DFT results

Mo8Ru (I4/mmm) | PET-OMAD-S (machine-learned potential) | min. optical phonon freq. at Γ (imag. as negative): 122.7 cm⁻¹